Calculations on lithium lead osmium oxide (Li2PbOs2O7) (No. 139) with DFT (r2SCAN) yield a cell volume of 269.3 Å³, a number of formula units Z of 2 and a volume per atom of 11.22 Å³.

Calculations on Pt2CoNiCu2Al4 (No. 8) with EAM (force field) yield a unit cell volume of 293.0 Å³ and a number of formula units Z of 2.